Computed values

Ca-Y-Pt compound Ca4YPt5 in P4/mmm, tetragonal by r2SCAN -> reflectivity for light of wavelength 450 nm 57 %, reflectivity for light of wavelength 550 nm 68 %, reflectivity for light of wavelength 633 nm 74 %, reflectivity for light of wavelength 650 nm 75 %
Cu2Al2SeS3 in Pm, monoclinic by PBEsol -> heat of formation -0.6 eV per atom